CdI2-type platinum dioxide was studied in r²SCAN+D4, where its total spin moment equals 0.00 μB/formula unit.
LiBe₂F₅ [C2, no. 5] was studied in r²SCAN+rVV10, where its total spin moment equals 0.00 μB/formula unit.
Ti₂MnFeRuCu [P4mm, no. 99] was studied in r2SCAN (remark: the magnetic order is undecided), where its total spin moment equals 0.00 μB/formula unit.
PtNi6Au [P4/mmm] was studied in PBEsol (remark: another spin order may be lower), where its total spin moment equals 3.94 μB/formula unit.
Sr₂PtCu₃ [P6/mmm, no. 191] was studied in r2SCAN, where its total spin moment equals 0.00 μB/formula unit.
Sr₁₁Bi₃N₃Te₂ [P4/mmm, no. 123] was studied in r²SCAN+rVV10, where its total spin moment equals 0.00 μB/formula unit.
Within PBEsol+SOC, MnCoIrSn [Pmmm, no. 47] (remark: another spin order may be lower) is found to have a total spin moment of 4.56 μB/formula unit.
Within optB86b-vdW, Ba₂P [R-3m, no. 166] is found to have a total spin moment of 0.00 μB/formula unit.